CaBiN (Pmmn, #59)
functional: PET-OMAD-S (machine-learned potential)
lowest q = 0 optical phonon frequency ν<sub>opt</sub> (minus sign if imaginary): 45.97 1/cm

Li<sub>5</sub>AlO<sub>4</sub> (P2/m, #10)
functional: DFT (PBEsol)
lowest q = 0 optical phonon frequency ν<sub>opt</sub> (minus sign if imaginary): 235.1 1/cm
mean high-frequency relative permittivity: 3.152
lattice thermal conductivity at 300 K, averaged over x, y and z: 5.605 W/(m·K)
κ<sub>l</sub>,avg (300 K, no isotope scattering): 5.650 W/(m·K)
mean long-wavelength refractive index: 1.776

NiAgPt5 (R3m)
functional: EAM (force field)
lowest q = 0 optical phonon frequency ν<sub>opt</sub> (minus sign if imaginary): 31.73 1/cm

BeCdGe<sub>2</sub>Bi<sub>4</sub> (I-4, #82), on the lattice of BeCdSn2Bi4
functional: r2SCAN meta-GGA
lowest q = 0 optical phonon frequency ν<sub>opt</sub> (minus sign if imaginary): 38.99 1/cm

SrPtGe<sub>3</sub> (I4mm, #107), +3.6% uniaxial strain along [001], other dimensions held
functional: PET-MAD-S 1.6 (machine-learned potential)
lowest q = 0 optical phonon frequency ν<sub>opt</sub> (minus sign if imaginary): 81.37 1/cm

Zr<sub>5</sub>Zn (P-62m, #189), +1.5% shear strain between [1-100] and [11-20]
functional: DFT (PBEsol)
lowest q = 0 optical phonon frequency ν<sub>opt</sub> (minus sign if imaginary): 66.55 1/cm

Sr<sub>2</sub>CaGaN<sub>3</sub> (P4/mmm, #123), +5.4% shear strain between [110] and [001]
functional: DFT (PBEsol)
lowest q = 0 optical phonon frequency ν<sub>opt</sub> (minus sign if imaginary): 50.32 1/cm

HgZn<sub>3</sub>Te<sub>4</sub> (P-43m, #215)
functional: r2SCAN meta-GGA
lowest q = 0 optical phonon frequency ν<sub>opt</sub> (minus sign if imaginary): 33.78 1/cm
optical anisotropy Δn (n<sub>e</sub> − n<sub>o</sub>): 0.000

Nb2RuNi (P4/mmm), on the lattice of W2RuNi
functional: DFT (PBEsol)
lowest q = 0 optical phonon frequency ν<sub>opt</sub> (minus sign if imaginary): 132.7 1/cm

WRu<sub>2</sub>Ni (P4/mmm, #123)
functional: r2SCAN meta-GGA
lowest q = 0 optical phonon frequency ν<sub>opt</sub> (minus sign if imaginary): 113.5 1/cm

Ta<sub>2</sub>W<sub>2</sub>Cu (I4/mmm, #139)
functional: HISS
lowest q = 0 optical phonon frequency ν<sub>opt</sub> (minus sign if imaginary): 102.4 1/cm

PtAl<sub>5</sub> (P-3m1, #164), on the lattice of NiAl5
functional: HSE06 hybrid DFT
lowest q = 0 optical phonon frequency ν<sub>opt</sub> (minus sign if imaginary): 82.40 1/cm

TiGaB (P-6m2, #187), -0.5% biaxial strain in the (0001) plane
functional: DFT-LDA
lowest q = 0 optical phonon frequency ν<sub>opt</sub> (minus sign if imaginary): 93.54 1/cm

TiCo<sub>2</sub>NiSi<sub>4</sub> (Pm, #6)
functional: SevenNet-0 (machine-learned potential)
lowest q = 0 optical phonon frequency ν<sub>opt</sub> (minus sign if imaginary): 106.4 1/cm

Ca<sub>4</sub>PCl<sub>5</sub> (C2/m, #12), on the lattice of Ca4PBr5
functional: r2SCAN meta-GGA
lowest q = 0 optical phonon frequency ν<sub>opt</sub> (minus sign if imaginary): 60.36 1/cm
mean high-frequency relative permittivity: 3.070
mean long-wavelength refractive index: 1.752

alpha-AgGaO<sub>2</sub> (R-3m, #166)
functional: DFT (PBEsol)
lowest q = 0 optical phonon frequency ν<sub>opt</sub> (minus sign if imaginary): 84.14 1/cm
lattice thermal conductivity at 300 K, averaged over x, y and z: 24.02 W/(m·K)
lattice thermal conductivity κ<sub>⊥</sub> (normal to c) at 300 K: 20.24 W/(m·K)
κ<sub>L</sub> along the c axis at 300 K: 31.57 W/(m·K)
κ<sub>l</sub>,avg (300 K, no isotope scattering): 24.35 W/(m·K)

SiGe (Cm)
functional: DFT (PBEsol)
lowest q = 0 optical phonon frequency ν<sub>opt</sub> (minus sign if imaginary): 87.67 1/cm
lattice thermal conductivity at 300 K, averaged over x, y and z: 38.46 W/(m·K)
κ<sub>l</sub>,avg (300 K, no isotope scattering): 43.39 W/(m·K)

Tl<sub>2</sub>BiOF<sub>5</sub> (I4mm, #107), on the lattice of Cs2BiOF5
functional: PBE0
lowest q = 0 optical phonon frequency ν<sub>opt</sub> (minus sign if imaginary): -50.18 1/cm

Hf<sub>2</sub>Ir<sub>2</sub>BiSb (P-4m2, #115)
functional: DFT-LDA
lowest q = 0 optical phonon frequency ν<sub>opt</sub> (minus sign if imaginary): 93.06 1/cm

Ta<sub>2</sub>Mo<sub>3</sub>C<sub>2</sub>N<sub>3</sub> (P-6m2, #187)
functional: DFT (PBEsol)
lowest q = 0 optical phonon frequency ν<sub>opt</sub> (minus sign if imaginary): 90.64 1/cm
ab-plane electron-phonon resistivity at 300 K: 22.84 uOhm cm
phonon-limited resistivity along the c axis at 300 K: 84.79 uOhm cm
electron-phonon coupling constant λ: 0.367
electron mean free path at 300 K: 8.411 nm

Ba4GeP (P4/mmm)
functional: HISS
lowest q = 0 optical phonon frequency ν<sub>opt</sub> (minus sign if imaginary): 34.09 1/cm

Ba<sub>3</sub>Lu<sub>2</sub>O<sub>7</sub> (I4/mmm, #139), at 3 GPa
functional: DFT (PBEsol)
lowest q = 0 optical phonon frequency ν<sub>opt</sub> (minus sign if imaginary): 59.17 1/cm

Cu<sub>3</sub>VS<sub>2</sub>Te<sub>2</sub> (Cmm2, #35)
functional: r2SCAN meta-GGA
lowest q = 0 optical phonon frequency ν<sub>opt</sub> (minus sign if imaginary): 71.26 1/cm

Bi<sub>3</sub>O<sub>4</sub>Br (P4/mmm, #123)
functional: SevenNet-0 (machine-learned potential)
lowest q = 0 optical phonon frequency ν<sub>opt</sub> (minus sign if imaginary): 41.69 1/cm

GaAl<sub>4</sub>N<sub>2</sub>P<sub>3</sub> (I-4m2, #119)
functional: DFT (PBEsol)
lowest q = 0 optical phonon frequency ν<sub>opt</sub> (minus sign if imaginary): 87.29 1/cm

hcp Ni
functional: PET-OMat-S (machine-learned potential)
lowest q = 0 optical phonon frequency ν<sub>opt</sub> (minus sign if imaginary): 130.8 1/cm

Nb<sub>2</sub>CoNiSi<sub>2</sub> (R-3m, #166)
functional: DFT (PBEsol)
lowest q = 0 optical phonon frequency ν<sub>opt</sub> (minus sign if imaginary): 100.2 1/cm

NbAu (Pmma, #51)
functional: DFT (PBEsol)
lowest q = 0 optical phonon frequency ν<sub>opt</sub> (minus sign if imaginary): 78.24 1/cm
electron-phonon coupling constant λ: 0.378
electron mean free path at 300 K: 5.980 nm

Mg<sub>2</sub>ScAl<sub>3</sub>O<sub>8</sub> (Cm, #8)
functional: MACE-MPA-0 (machine-learned potential)
lowest q = 0 optical phonon frequency ν<sub>opt</sub> (minus sign if imaginary): 50.47 1/cm

Li<sub>3</sub>TaO<sub>4</sub> (C2/m, #12), -2% biaxial strain in the (001) plane
functional: r2SCAN meta-GGA
lowest q = 0 optical phonon frequency ν<sub>opt</sub> (minus sign if imaginary): 120.5 1/cm
mean high-frequency relative permittivity: 3.756
mean long-wavelength refractive index: 1.938

TaAu<sub>6</sub>Al (P4/mmm, #123), on the lattice of TaPt6Al
functional: DFT (PBEsol)
lowest q = 0 optical phonon frequency ν<sub>opt</sub> (minus sign if imaginary): 69.83 1/cm

BaPt<sub>2</sub>Zn<sub>2</sub> (I4/mmm, #139)
functional: DFT (PBEsol)
lowest q = 0 optical phonon frequency ν<sub>opt</sub> (minus sign if imaginary): 60.37 1/cm